RhCuZn6 in Pmm2, orthorhombic
functional: DFT-r2SCAN
modulus of rigidity: 50.9 GPa
tensile modulus: 135 GPa
Poisson coefficient: 0.33
density ρ: 8.70 g/cc
bulk modulus B: 130 GPa
universal anisotropy factor AU: 0.40

YRh2Ga in Fm-3m, cubic
functional: DFT-r2SCAN
modulus of rigidity: 52.8 GPa
tensile modulus: 142 GPa
Poisson coefficient: 0.34
density ρ: 9.19 g/cc
bulk modulus B: 152 GPa
universal anisotropy factor AU: 0.08

Ca6AlN5 in P63/mcm, hexagonal
functional: DFT-r2SCAN
modulus of rigidity: 34.8 GPa
tensile modulus: 91.0 GPa
Poisson coefficient: 0.31
density ρ: 2.71 g/cc
bulk modulus B: 79.2 GPa
universal anisotropy factor AU: 2.1

Sc3PtIn2 in P-3m1, trigonal
functional: DFT-r2SCAN
modulus of rigidity: 27 GPa
tensile modulus: 73 GPa

Cu2HgSe2S in Cmc21, orthorhombic
functional: DFT-r2SCAN
modulus of rigidity: 14 GPa
tensile modulus: 40.1 GPa

Mn2Se2S in R-3m, rhombohedral
functional: r²SCAN+rVV10
modulus of rigidity: 21.2 GPa
tensile modulus: 54.4 GPa
Poisson coefficient: 0.29
density ρ: 5.05 g/cc
bulk modulus B: 36.9 GPa
universal anisotropy factor AU: 2.1

NiVO4 in Imma, orthorhombic
functional: r²SCAN+U
modulus of rigidity: 83.5 GPa
tensile modulus: 211 GPa
Poisson coefficient: 0.27
density ρ: 4.86 g/cc
bulk modulus B: 133 GPa
universal anisotropy factor AU: 1.7

Zr2Rh3Sn2 in R3m
functional: DFT-r2SCAN
modulus of rigidity: 52.1 GPa
tensile modulus: 141 GPa
Poisson coefficient: 0.36
density ρ: 9.25 g/cc
bulk modulus B: 162 GPa
universal anisotropy factor AU: 0.68

MgV4O8 in Pm, monoclinic
functional: r²SCAN+U
modulus of rigidity: 64.8 GPa
tensile modulus: 167 GPa
Poisson coefficient: 0.29
density ρ: 4.29 g/cc
bulk modulus B: 116 GPa
universal anisotropy factor AU: 1.3

Rb2BiWO4(PO4) in Ibca, orthorhombic
functional: DFT-r2SCAN
modulus of rigidity: 19.8 GPa
tensile modulus: 52.5 GPa
Poisson coefficient: 0.33
density ρ: 5.26 g/cc
bulk modulus B: 49.9 GPa
universal anisotropy factor AU: 2.2

SrSb2O4 in C2/m, monoclinic
functional: r²SCAN+rVV10
modulus of rigidity: 16.4 GPa
tensile modulus: 40.4 GPa
Poisson coefficient: 0.23
density ρ: 5.22 g/cc
bulk modulus B: 18.8 GPa
universal anisotropy factor AU: 4.5

Ti3Ni2Ga in Fd-3m, cubic
functional: DFT-r2SCAN
modulus of rigidity: 66 GPa
tensile modulus: 174 GPa

RbVO3 in Pbcm, orthorhombic
functional: r²SCAN+rVV10
modulus of rigidity: 16 GPa
tensile modulus: 41 GPa

Ti3SiN in Cmcm, orthorhombic
functional: DFT-r2SCAN
modulus of rigidity: 119 GPa
tensile modulus: 295 GPa

Mg2AuGa in P21/m
functional: DFT-r2SCAN
modulus of rigidity: 29.8 GPa
tensile modulus: 77.8 GPa
Poisson coefficient: 0.31
density ρ: 7.06 g/cc
bulk modulus B: 61.2 GPa
universal anisotropy factor AU: 1.6

HfNi5P2 in Immm, orthorhombic
functional: DFT-r2SCAN
modulus of rigidity: 85.0 GPa
tensile modulus: 225 GPa
Poisson coefficient: 0.32
density ρ: 9.21 g/cc
bulk modulus B: 210 GPa
universal anisotropy factor AU: 0.41

NiRh4Ga3 in Pmmm
functional: DFT-r2SCAN
modulus of rigidity: 87.7 GPa
tensile modulus: 232 GPa
Poisson coefficient: 0.32
density ρ: 10.7 g/cc
bulk modulus B: 216 GPa
universal anisotropy factor AU: 0.40

NaZnAl in Pnma, orthorhombic
functional: DFT-r2SCAN
modulus of rigidity: 29 GPa
tensile modulus: 71 GPa

Ca2PdPt3Si4 in P-4m2, tetragonal
functional: DFT-r2SCAN
modulus of rigidity: 42.4 GPa
tensile modulus: 115 GPa
Poisson coefficient: 0.36
density ρ: 8.45 g/cc
bulk modulus B: 134 GPa
universal anisotropy factor AU: 1.1

SrRhSi in P213, cubic
functional: DFT-r2SCAN
modulus of rigidity: 11.6 GPa
tensile modulus: 33.3 GPa
Poisson coefficient: 0.43
density ρ: 5.36 g/cc
bulk modulus B: 81.3 GPa
universal anisotropy factor AU: 0.96

Sn2Se3S in Pm, monoclinic
functional: r²SCAN+rVV10
modulus of rigidity: 20.3 GPa
tensile modulus: 50.6 GPa
Poisson coefficient: 0.24
density ρ: 5.49 g/cc
bulk modulus B: 24.5 GPa
universal anisotropy factor AU: 4.3

Mn(O2)2 in P2/m, monoclinic
functional: DFT-r2SCAN
modulus of rigidity: 46.9 GPa
tensile modulus: 115 GPa
Poisson coefficient: 0.23
density ρ: 3.81 g/cc
bulk modulus B: 69.8 GPa
universal anisotropy factor AU: 1.8

HfTaGa in Fmmm, orthorhombic
functional: DFT-r2SCAN
modulus of rigidity: 111 GPa
tensile modulus: 272 GPa
Poisson coefficient: 0.22
density ρ: 13.2 g/cc
bulk modulus B: 164 GPa
universal anisotropy factor AU: 0.18

Sr2CuAsP in Pmmn, orthorhombic
functional: r²SCAN+rVV10
modulus of rigidity: 26.5 GPa
tensile modulus: 68.5 GPa
Poisson coefficient: 0.29
density ρ: 4.58 g/cc
bulk modulus B: 54.7 GPa
universal anisotropy factor AU: 1.5